Computed values

vdW-DF-cx gives Sr2CdSb2 (Cmc21) a unit cell volume (Z = 4) of 657.1 Å³ and a volume per atom of 32.85 Å³.